First-principles data

When AsAuKRb in P21/m, #11 ((010) plane strained biaxially by -2.25%) is calculated with r2SCAN (remark: doubtful), the direction-averaged optical dielectric constant is 6.159 and the orientationally averaged refractive index in the long-wavelength limit is 2.482.
When Ca3Na3O8Os in R-3m, #166 is calculated with r2SCAN, the magnetisation μ0M is 0.055 T.